Calculated properties

When BaS₃ (space group P2₁2₁2) is calculated with r²SCAN+rVV10 shifted to the HSE06 gap, the refractive index na at 589 nm is 2.17, the refractive index along the b axis at 589 nm is 2.85 and the refractive index n in the crystallographic c direction at λ = 589 nm is 2.75.
When RbK₃Zn₂Pb₂ (space group Pm) is calculated with HSE06, the calculated Eg is 0.47 eV.